Calculated properties

At the DFT (r2SCAN) level, CeAu2Cd (space group Fm-3m) shows a volume of the unit cell of 353.0 Å³ and a number of formula units Z of 4. According to MACE-MPA-0 (machine-learned potential), HfO8Ti2Zr (space group Amm2) has a volume of the unit cell (24 atoms) of 261.5 Å³. At the DFT (PBE) level, FeCoB (space group Cm) shows a volume of the unit cell (24 atoms) of 212.7 Å³ and a volume per atom of 8.862 Å³. According to PET-OMAD-S (machine-learned potential), Al2C2Hf3Ti (space group P-3m1) has a volume of the unit cell of 250.1 Å³ and a number of atoms in the cell of 16. According to vdW-DF3-opt2, BaMgSr2 (space group Fm-3m) has a volume of the unit cell of 680.2 Å³ and a number of formula units Z of 4. At the DFT (r2SCAN) level, LiNaO4W (space group P4_122) shows a volume of the unit cell (28 atoms) of 338.8 Å³ and a volume per atom of 12.10 Å³. At the DFT (r2SCAN) level, chalcopyrite As2CdGe shows a volume of the unit cell (Z = 4) of 404.9 Å³. At the r2SCAN+D3(BJ) level, CdSeSnTe (space group R3m) shows a volume of the unit cell (hexagonal axes, Z = 3) of 400.5 Å³. At the DFT (PBEsol) level, Hf3Ta2RuN6 (space group P3m1) shows a volume of the unit cell (Z = 1) of 131.5 Å³. At the DFT (r2SCAN) level, Co2Ge4LuNb (space group Immm) shows a volume of the unit cell (32 atoms) of 504.0 Å³. At the HSE06+D3(BJ) level, As6PbSn5 (space group Cm) shows a volume of the unit cell (24 atoms) of 626.8 Å³. According to hybrid DFT (HSE06), Pt2SnU2 (space group P4/mbm) has a volume of the unit cell (Z = 2) of 224.1 Å³. At the DFT (r2SCAN) level, C5Hf2NbTi2 (space group Imm2) shows a volume of the unit cell of 226.3 Å³ and a number of atoms in the cell of 20. According to SCAN, Cd2SSe (space group R3m) has a volume of the unit cell (hexagonal axes) of 322.4 Å³ and a number of atoms in the cell of 12. According to vdW-DF-cx, Cl4Cs2Hg (space group Pnma) has a volume of the unit cell of 985.3 Å³ and a number of formula units Z of 4. According to DFT (r2SCAN), IrPS (space group P2_13) has a volume of the unit cell (12 atoms) of 182.0 Å³ and a volume per atom of 15.17 Å³. According to DFT (r2SCAN), S2TeZn3 (space group P3m1) has a volume of the unit cell (6 atoms) of 134.5 Å³. At the DFT (r2SCAN) level, Os2TiZr (space group Fm-3m) shows a volume of the unit cell of 257.6 Å³ and a number of atoms in the cell of 16. At the DFT-LDA level, Ag2CuIn (space group P4/mmm) shows a volume of the unit cell of 63.17 Å³, a number of atoms in the cell of 4 and a volume per atom of 15.79 Å³. At the vdW-DF-cx level, Ag2Au4Sn3 (space group C2/m) (remark: doubtful: it relaxed to a cell whose proportions differ from the given one's by over 8%) shows a volume of the unit cell (Z = 2) of 360.6 Å³. According to EAM (force field), Co2Pt (space group Pnma) has a volume of the unit cell of 146.3 Å³ and a number of atoms in the cell of 12. At the r2SCAN+U level, BaCoInO4 (space group P1) shows a volume of the unit cell (Z = 4) of 395.4 Å³ and a volume per atom of 14.12 Å³. At the hybrid DFT (HSE06) level, Al3N5TiZn (space group R3m) shows a volume of the unit cell (hexagonal axes) of 306.3 Å³ and a number of formula units Z of 3. According to DFT (PBEsol), HgP2 (space group C2/m) (remark: doubtful) has a volume of the unit cell (Z = 2) of 123.8 Å³. At the r2SCAN+U+rVV10 level, Br4FeMn (space group R-3m) shows a volume of the unit cell (hexagonal axes, Z = 3) of 471.8 Å³. At the DFT (r2SCAN) level, BeSe2TeZn2 (space group P3m1) shows a volume of the unit cell of 272.8 Å³ and a number of formula units Z of 2. According to DFT-LDA, Al2AsGa2N3 (space group Cm) has a volume of the unit cell of 210.2 Å³ and a number of atoms in the cell of 16. According to DFT (r2SCAN), Au4CaLu3 (space group Im-3m) has a volume of the unit cell (Z = 2) of 348.8 Å³. According to DFT (PBEsol), CCdN2 (space group R-3m) has a volume of the unit cell (hexagonal axes, 12 atoms) of 156.2 Å³. At the DFT (PBE) level, CO4Sn (space group P4/nbm) shows a volume of the unit cell (Z = 2) of 104.7 Å³. According to DFT (r2SCAN), Zr2RhGa8 (space group P4/mmm) has a volume of the unit cell of 186.1 Å³, a number of formula units Z of 1 and a volume per atom of 16.92 Å³. At the r2SCAN+rVV10 level, O6Rh2Te (space group P-31m) shows a volume of the unit cell (Z = 1) of 106.1 Å³.